Simulation summary

* LiLa2FeO6 in R-3, neutral Fe-on-La antisite, 40-atom cell, from the pure elements: DFT-HSE06 (remark: not the ground state; doubtful: it includes the strain energy of another functional's geometry) defect formation energy 6.9 eV
* Ga3Al3PSb5 in Pmm2, neutral Al-on-Ga antisite (site 2 of 3), 24-atom cell, from the pure elements: WC (remark: doubtful: it includes the strain energy of another functional's geometry) defect formation energy -0.2 eV
* YbBi2 in Cmcm, neutral Yb vacancy, Yb-rich: r2SCAN+rVV10 defect formation energy 2.5 eV
* Sb₄SeTe₅ in Imm2, neutral Te-on-Sb antisite (Te_Sb) (site 4 of 4), vs. pure elements, 30 atoms/cell: SevenNet-l3i5 (machine-learned potential) defect formation energy -0.2 eV
* PtNiCuAl₃ in P3m1, neutral missing Pt atom (V_Pt), vs. pure elements, 36 atoms/cell: DFT-r2SCAN defect formation energy 2.4 eV
* Cr₄AlTe₈ in F4̄3m, neutral missing Te atom (V_Te) (3-fold site), vs. pure elements, 26 atoms/cell: SCAN+rVV10 (remark: doubtful: it includes the strain energy of another functional's geometry) defect formation energy 1.7 eV
* Ba₃SmIr₂O₉ in P6₃/mmc, neutral missing O atom (V_O), O-rich: DFT-r2SCAN defect formation energy 3.2 eV
* NaYP₂S₆ in P1̄, neutral P-on-S antisite (P_S) (site 5 of 6), vs. pure elements, 40 atoms/cell: DFT-HSE06 (remark: doubtful: it includes the strain energy of another functional's geometry) defect formation energy 2.2 eV
* HfTi₂Ge₂ in P4/mbm, neutral missing Hf atom (V_Hf), vs. pure elements, 30 atoms/cell: PET-MAD-S 1.6 (machine-learned potential) defect formation energy 2.9 eV